DFT results

Within DFT (r2SCAN), InIr2Ti6 (C2/m, no. 12) is found to have a density of states at the Fermi level with spin-orbit coupling of 0.70 per eV per atom.
BaSb2S4 (P21/c, no. 14) was studied in r2SCAN+rVV10, where its mean Ba on-site force constant equals 61 N/m, its mean Sb on-site force constant equals 139 N/m and its mean S on-site force constant equals 95 N/m.